DFT results

Compound & Symmetry & System & Functional & Remark & Result \\
\hline
wurtzite AlN & P63mc & interstitial O & HSE06 hybrid DFT & - & luminescence band width at room temperature for capture of an electron by the defect with charge +1 0.80 eV \\
KNb$_{3}$O$_{8}$ & Cmcm & vacancy on the potassium sublattice (V$_\text{K}$) & r2SCAN with HSE06 band edges & further charges may be stable & luminescence band width at room temperature for capture of an electron by the defect with charge 0 0.69 eV \\
Ga$_{2}$InN$_{3}$ & Cmc2$_{1}$ & vacancy on the indium sublattice (V$_\text{In}$) & r2SCAN with HSE06 band edges & further charges may be stable & FWHM at room temperature of the luminescence from hole capture by a centre of charge -1 0.32 eV \\
CuLa$_{3}$Se$_{7}$Si & P6$_{3}$ & silicon on the copper site (Si$_\text{Cu}$) & r2SCAN+rVV10 with HSE06 band edges & further charges may be stable & luminescence band width at room temperature for capture of an electron by the defect with charge +2 0.29 eV \\
La3ZnGaSe7 & P63 & Ga on Zn's site & r2SCAN+rVV10 with HSE06 band edges & - & FWHM at room temperature of the luminescence from hole capture by a centre of charge -1 0.37 eV \\
O$_{8}$Te$_{3}$Zn$_{2}$ & C2/c & zinc on the tellurium site (Zn$_\text{Te}$), Wyckoff 4e, x = 0, y = 0.87, z = 0.25 & r2SCAN with HSE06 band edges & further charges may be stable & luminescence band width at room temperature for capture of an electron by the defect with charge -1 0.64 eV \\
GeO$_{5}$Sr$_{3}$ & P4/ncc & substitutional lithium on the strontium site (Li$_\text{Sr}$), 8f site at (0.06, 0.94, 0.25) & r2SCAN with HSE06 band edges & further charges may be stable & luminescence band width at room temperature for capture of an electron by the defect with charge 0 0.61 eV \\
K3VO3S & P21/m & Ba on K's site, site 2e at 0.26 0.25 0.5 & r2SCAN with HSE06 band edges & further charges may be stable & FWHM at room temperature of the luminescence from hole capture by a centre of charge 0 0.45 eV \\
zircon-type AsO$_{4}$Y & I4$_{1}$/amd & substitutional chlorine on the oxygen site (Cl$_\text{O}$) & r2SCAN with HSE06 band edges & further charges may be stable & FWHM at room temperature of the luminescence from hole capture by a centre of charge -1 0.72 eV \\
BaO$_{9}$Si$_{4}$ & P321 & vacancy on the oxygen sublattice (V$_\text{O}$), Wyckoff site 6g, x = 0.11, y = 0.79, z = 0.33 & r2SCAN with HSE06 band edges & - & FWHM at room temperature of the luminescence from hole capture by a centre of charge -1 0.83 eV \\
monoclinic AlNbO$_{4}$ & C2/m & substitutional fluorine on the oxygen site (F$_\text{O}$), atomic position 4i: 0.37, 0, 0.81 & r2SCAN with HSE06 band edges & further charges may be stable & FWHM at room temperature of the luminescence from hole capture by a centre of charge 0 0.70 eV \\
β-O$_{2}$Sb & - & vacancy on the oxygen sublattice (V$_\text{O}$), 8f site at (0.19, 0.45, 0.68) & r2SCAN with HSE06 band edges & - & luminescence band width at room temperature for capture of an electron by the defect with charge +2 0.61 eV \\
BaBiO$_{6}$Sb & P-31c & antimony on the bismuth site (Sb$_\text{Bi}$) & r2SCAN with HSE06 band edges & - & luminescence band width at room temperature for capture of an electron by the defect with charge +1 0.77 eV \\
brannerite-type CdV2O6 & C2/m & Si on V's site & r2SCAN with HSE06 band edges & - & luminescence band width at room temperature for capture of an electron by the defect with charge 0 0.64 eV \\
GaF3 & R-3c & Ge on Ga's site & r2SCAN with HSE06 band edges & - & FWHM at room temperature of the luminescence from hole capture by a centre of charge -1 0.88 eV \\
CaO$_{6}$Y$_{2}$Zr & R3 & substitutional magnesium on the yttrium site (Mg$_\text{Y}$), site 3a: 0 0 0.22 & r2SCAN with HSE06 band edges & - & luminescence band width at room temperature for capture of an electron by the defect with charge 0 0.69 eV \\